Calculated properties

| crystal | symmetry | theory | result |
|---|---|---|---|
| BaCa3Ge8 | R32 | PET-MAD-S 1.6 (machine-learned potential) | unit cell volume (hexagonal axes) 894.4 Å³; number of atoms in the cell 36 |
| intermetallic MgPt | P4/mmm | DFT-PBEsol | unit cell volume 30.66 Å³; number of formula units Z 1 |
| beta-In2Se3 | R-3m | DFT (LDA) | unit cell volume (hexagonal axes, Z = 3) 360.4 Å³ |
| Hf2N2O | I4/mmm | DFT-r2SCAN | unit cell volume (Z = 2) 171.5 Å³ |